Calculated properties

[r2SCAN] Ta2Ru5ZnB2 in P4/mbm, #127: Zn quadrupolar coupling constant CQ (absolute value) = 1.12 MHz, max. NQR freq. (Zn) = 0.336 MHz, EFG Vzz (B) = 0.29 ×10²¹ V/m², ηQ(B) = 0.39, B quadrupolar coupling constant CQ (absolute value) = 0.288 MHz, max. NQR freq. (B) = 0.148 MHz
[r2SCAN with HSE06 band edges] Cu2ScGaO4 in P-3m1, #164, point defect H_i, at the defect's most favorable μ limit: formation energy E_f of the defect with charge 0 for a Fermi level at the top of the valence band = 1.71 eV, formation energy E_f of the defect with charge -1 for a Fermi level at the top of the valence band = 3.96 eV
[r2SCAN+rVV10] Pt2SnO6 in C2/m, #12: modulus of rigidity (G) = 58.2 GPa, Young's modulus of elasticity = 145 GPa, ν = 0.24, crystal density = 9.29 g/cm3, B = 56.8 GPa, universal anisotropic index = 6.6
[r2SCAN] RuPS in P21: C46 = -25.3 GPa